Calculations on p-type carriers in Ba₂PrSbO₆ (space group R3̄) with HSE06 hybrid DFT yield a maximum PF/τ at 300 K of 27 ×10¹⁰ W/(m K² s), a maximum PF/τ at 600 K of 39 ×10¹⁰ W/(m K² s) and a maximum PF/τ at 900 K of 45 ×10¹⁰ W/(m K² s).
Calculations on P on Si's site next to Sn on Ge's site in zinc-blende SiGe (space group F-43m) (an ordered alloy) with r2SCAN meta-GGA (remark: P_Si–Sn_Ge(+1) can rearrange into a lower defect; P_Si(+1) can rearrange into a lower defect; Sn_Ge(0) can rearrange into a lower defect) yield a binding energy Eb (> 0 is attractive) for P_Si⁺¹ + Sn_Ge⁰ → (P_Si-Sn_Ge)⁺¹ of 0.19 eV.
Calculations on Cu₂HgSnS₂Se₂ (space group C2) with r²SCAN+D3(BJ) yield a calculated band-gap energy of 0.00 eV.
With PET-MAD-S 1.6+D3(BJ) (machine-learned potential), we obtain for argon (space group Fm3̄m) (external pressure of 2 GPa) an enthalpy relative to the bcc phase of -12.15 meV per atom.